Calculated properties

Compound & Symmetry & Theory & Result & measured \\
\hline
alpha-NaAlO$_2$ & R-3m & DFT (r2SCAN) & convex hull distance ΔE$_{hull}$ 29 meV/atom; crystal binding energy relative to isolated atoms 5.37 eV/atom; mass density 3.62 g/cc & density = 3.61 g/cm³ (α-NaFeO2 type, high-pressure form, synthesised at 110 kbar and 900 C) \\
lithium silver neptunium bromide LiAgNpBr$_6$ & P-31c & r2SCAN+rVV10 & convex hull distance ΔE$_{hull}$ 5 meV/atom; crystal binding energy relative to isolated atoms 3.46 eV/atom; mass density 5.36 g/cc; formation energy with SOC -1.386 eV/atom & - \\
potassium thallium plutonium oxide K$_2$Tl$_3$PuO$_6$ & C2/m & r2SCAN+U & convex hull distance ΔE$_{hull}$ 54 meV/atom; mass density 7.52 g/cc & - \\
sodium thallium iodide Na$_3$Tl$_2$I$_5$ & R-3m & r2SCAN+rVV10 & convex hull distance ΔE$_{hull}$ 15 meV/atom; crystal binding energy relative to isolated atoms 2.69 eV/atom; mass density 5.08 g/cc; formation energy with SOC -1.115 eV/atom & - \\